First-principles data

GaAlAsP (R3m, #160) by r2SCAN => volume of the unit cell (hexagonal axes) 258.8 Å³, number of formula units Z 3, volume per atom 21.57 Å³
MoAs2 (C2/m, #12) by PBEsol => unit-cell volume 199.1 Å³, number of atoms in the cell 12
YFeAl4 (P21/m) by r2SCAN => volume of the conventional unit cell 208.9 Å³, number of formula units Z 2
Ca3IrC (Immm, #71) by r2SCAN+rVV10 => unit-cell volume (Z = 2) 286.0 Å³
Ba2CaTe3 (P-3m1) by PBEsol => cell volume V (6 atoms) 228.7 Å³
Sb (Im-3m) by PBEsol => unit cell volume 51.50 Å³, number of atoms in the cell 2
MgCd3Zn3Se7 (R3m, #160) by PBEsol => unit cell volume (hexagonal axes) 1062 Å³, number of formula units Z 3
ZrVC (C2/m) by PBEsol => unit cell volume 163.3 Å³, number of atoms in the cell 12
Tl2TaF7 (P-4m2) by r2SCAN => unit cell volume (Z = 2) 362.8 Å³
Sb6TeO12 (R-3, #148) by MS2 => unit cell volume (hexagonal axes, Z = 3) 933.9 Å³
Hg2SSe (Amm2, #38) by rVV10 => unit cell volume (8 atoms) 198.7 Å³, volume per atom 24.84 Å³
Li2RbPSe3S (Cm) by r2SCAN+D4 => unit cell volume 395.6 Å³, number of formula units Z 2